Computed values

| compound | symmetry | case | functional | remark | result | measured |
|---|---|---|---|---|---|---|
| magnesium cadmium oxide Mg₂CdO₃ | Cc, No. 9 | - | r2SCAN shifted to the HSE06 gap | - | index of refraction for c-polarized light (589 nm) 1.86; b-axis refractive index at 589 nm 1.87; refractive index at 589 nm normal to the bc plane 1.87 | - |
| Ti₃Nb₃Au₂ intermetallic | R32, No. 155 | - | r2SCAN | - | modulus of the niobium nuclear quadrupole coupling e²Qq/h 93.2 MHz; highest ν_NQR(Nb) 15.5 MHz | - |
| calcium nickel phosphide Ca₄Ni₅P₅ | Cmcm, No. 63 | - | r2SCAN | - | J_s 0.008 T; spin polarisation at the Fermi level -17 % | - |
| calcium silver gold phosphide Ca₂AgAuP₂ | P6̄m2, No. 187 | - | r2SCAN | - | principal EFG component V_zz at the Ca site 0.01 ×10²¹ V/m²; principal EFG component V_zz at the Ag site 23.4 ×10²¹ V/m²; Ag quadrupolar asymmetry parameter η_Q 0.00 | - |
| Ba₂MgIn₃ intermetallic | Cm, No. 8 | - | r2SCAN | - | reflectance (λ = 450 nm) 56 %; reflectance (λ = 550 nm) 56 %; reflectance (λ = 633 nm) 56 %; reflectance (λ = 650 nm) 56 % | - |
| melt-quenched amorphous Hf-Y-Si-O-N (cation ratio Hf:Y:Si = 61:31:8, N/(N+O) = 0.08) | - | - | r2SCAN | a learned potential made the glass | dielectric constant κ (static) 17.418 | - |
| Co₂Pt intermetallic | Cmcm, No. 63 | - | r2SCAN | - | fractional change in magnetic moment per fractional change in volume 0.46; bulk modulus under hydrostatic loading 230 GPa | - |
| Li₂B₆O₉F₂ | Cc, No. 9 | positive charge carriers (holes) | HSE06 with spin–orbit coupling | The holes are so heavy that they may hop rather than move in bands, which the calculation assumes | absolute Seebeck coefficient S(T = 900 K) at doping level N = 1e+18 cm⁻³ 792 μV/K; absolute Seebeck coefficient S(T = 900 K) at doping level N = 1e+19 cm⁻³ 594 μV/K; absolute Seebeck coefficient S(T = 900 K) at doping level N = 1e+20 cm⁻³ 395 μV/K; absolute Seebeck coefficient S(T = 900 K) at doping level N = 1e+21 cm⁻³ 194 μV/K | - |
| wurtzite ZnSe | P63mc | -1.5% biaxial strain in the (10-10) plane | PBEsol+D3(BJ) | - | lowest ω_opt(Γ) (< 0 if imaginary) 45.10 1/cm; mean high-frequency relative permittivity 7.169; mean long-wavelength refractive index 2.677 | unstrained ZnSe (F-43m): refractive index 2.4 (at 2500 nm); unstrained ZnSe (zincblende, F-43m): electronic permittivity 6.1 |
| lanthanum indium selenide LaInSe₂ | Amm2, No. 38 | CB electrons | HSE06 with spin–orbit coupling | - | maximum power factor per unit relaxation time (PF/τ) for Seebeck magnitudes ≥ 100 μV/K at 900 K 37 ×10¹⁰ W/(m K² s) | - |
| copper scandium selenide Cu₄ScSe₄ | I4̄2m, No. 121 | - | r2SCAN | - | real relative permittivity (n² − k²) at 633 nm 7.1; imaginary part of the dielectric constant at a wavelength of 633 nm 0.55 | - |
| AlNS₂Cl₆ | P2₁/m, No. 11 | - | r2SCAN+rVV10 shifted to the HSE06 gap | - | refractive index extrapolated to infinite wavelength 1.93; electronic contribution to the dielectric constant 3.71; refractive index n (λ = 589 nm) 2.07; birefringence in the long-wavelength limit 0.267; birefringence value (Δn) at λ = 589 nm 0.407; reciprocal dispersive power 5.5 | - |